According to GFN1-xTB (tight binding), Si7C [P-4m2, No. 115] (external pressure of 10 GPa) has a volume of 17 Å³ per atom.

At the r²SCAN level, V4Ru5In [P4/mmm, No. 123] shows an electrons per atom (filled shells, V 3d) of 3.8, a band centre from the Fermi level (filled shells, V 3d) of -2.90 eV, an electrons per atom (filled shells, Ru 4d) of 7.3, a band centre from the Fermi level (filled shells, Ru 4d) of -3.42 eV, an electrons per atom (filled shells, In 5s) of 1.0 and a band centre from the Fermi level (filled shells, In 5s) of -7.08 eV.

At the Boltzmann equation in r2SCAN+rVV10 level, RbIn5Te8 [I-4m2, No. 119] (temperature: 300) shows a mean lattice thermal conductivity at 300 K by the Boltzmann equation in r2SCAN of 0.30 W/(m K), a lattice thermal conductivity in its worst direction at 300 K by the Boltzmann equation in r2SCAN of 0.27 W/(m K), a ratio of the best direction's lattice thermal conductivity to the worst's at 300 K by the Boltzmann equation in r2SCAN of 1.35, a mean width of the phonons, as a share of their frequency, at 300 K by the Boltzmann equation in r2SCAN of 7.89 % and a share of the lattice thermal conductivity that is tunnelling between modes at 300 K by the Boltzmann equation in r2SCAN of 35.87 %.

At the r2SCAN+rVV10 level, Hg3Te2I2 [C2/c] shows a mean Bader basin volume (Hg) of 27.2 Å³, a mean Bader basin volume (Te) of 37.1 Å³ and a mean Bader basin volume (I) of 45.3 Å³.